Computed values

Nb4B2SnTe [P-6m2] (+2.4% uniaxial strain along [11-20]) was studied in r²SCAN, where its ⟨ε$_{⊥}$⟩ equals -0.629 %.
B8 barium oxide (uniaxial strain ∥ [1$\bar{1}$00]: +1.2%) was studied in r²SCAN, where its ⟨ε$_{⊥}$⟩ equals -0.374 %.